First-principles data

Calculations on Mn1 Mo2 V3 [Cmmm, #65] with r²SCAN yield a bare plasma frequency ωpl of 3.97 eV, a √⟨v_F²⟩ of 4.10 ×10⁵ m/s, a resistivity–mean free path product (ρλ) of 14.0 ×10⁻¹⁶ Ω m², a smallest intraband plasma frequency of 2.87 eV, a Drude plasma energy (maximum over directions) of 4.42 eV and a resistivity × MFP along the best axis of 11.4 ×10⁻¹⁶ Ω m².